Simulation summary

With DFT (r2SCAN), we obtain for Th$_2$Ni$_7$ [R$\bar{3}$m, no. 166] a bulk resistivity times mean free path along the axis where the product is largest of 26.2 ×10⁻¹⁶ Ω m² and a transport spin polarisation of 18 %.

Calculations on AgBiO$_3$ [C2/m, no. 12] with DFT (PBEsol) yield a highest zone-center phonon frequency of the computed cell of 510.6 cm⁻¹.